Simulation summary

crystal & symmetry & functional & remark & result \\
\hline
Sc3Ni2In4 & P-6, no. 174 & DFT (r2SCAN) & - & magnetic moment 0.00 μB/formula unit \\
GaOI & Pca21, no. 29 & vdW-DF3-opt2 & - & magnetic moment per formula unit 0.00 μB \\
ZrV2O4 & Imma & optPBE-vdW & - & total magnetic moment 0.00 μB per formula unit \\
Ca4Mn4P4CN3 & I4mm & DFT (PBEsol) & another spin order may be lower & magnetic moment per formula unit 4.48 μB \\
Zr5TiN2 & P2/m, no. 10 & DFT (r2SCAN) & - & total spin moment per formula unit 0.00 μB \\
BaHoNi2O6 & P4/mmm, no. 123 & DFT (r2SCAN) & 4f moments left out & total spin moment 1.0 μB/formula unit \\
ReRuAlSi2 & I4mm, no. 107 & DFT (PBEsol) & - & total magnetic moment 0.00 μB per formula unit \\
LiCrCl4 & Imma, no. 74 & r²SCAN+U & - & magnetic moment 0.00 μB per formula unit \\
SmCoSi & P4/nmm & PBEsol+SOC & other calculations of this phase find no net moment & magnetic moment 5.97 μB/formula unit \\
Sc2ZrO5 & Cmcm, no. 63 & DFT (r2SCAN) & - & net moment 0.00 μB/formula unit \\
(HI)(I2) & P21/c & r²SCAN+rVV10 & - & magnetic moment 0.00 μB/formula unit \\
NaMgIn2 & P4/mmm & DFT (r2SCAN) & - & net moment 0.00 μB/formula unit \\
BaTiMnAs2O & Pmmm, no. 47 & AM05 & another spin order may be lower & magnetic moment per formula unit 2.90 μB \\
Co2NbSn & Fm-3m & r²SCAN+rVV10 & - & total spin moment per formula unit 2.99 μB \\
Li3Mg4Al2 & P-3m1 & DFT (r2SCAN) & - & total magnetic moment per formula unit 0.00 μB \\
ZrTi3H4 & Pmmm, no. 47 & DFT (r2SCAN) & - & magnetic moment per formula unit 0.00 μB \\
Au4Co2Pd3Sb3 & P3m1 & DFT (r2SCAN) & another spin order may be lower & magnetic moment per formula unit 4.01 μB \\
Cr2SbAsO6 & P-3, no. 147 & DFT (r2SCAN) & - & net magnetic moment 0.00 μB per formula unit \\
YMn4Pt2Ge2 & I4/mmm, no. 139 & r²SCAN+rVV10 & - & total magnetic moment 0.00 μB/formula unit \\
TaMn3S8 & R-3m, no. 166 & r²SCAN+rVV10 & another spin order may be lower & total magnetic moment per formula unit 9.87 μB \\
ZrTi2Cu & Cmcm, no. 63 & DFT (r2SCAN) & the magnetic order is undecided & total magnetic moment 0.00 μB/formula unit \\
La4PdNiO8 & C2/m, no. 12 & DFT (PBE) & not the ground state & magnetic moment 1.59 μB per formula unit \\
MnNbVO6 & P1, no. 1 & DFT (r2SCAN) & another spin order may be lower & net moment per formula unit 5.00 μB \\
GaVS2Se2 & P2/m & DFT (PBEsol) & - & magnetic moment per formula unit 0.39 μB \\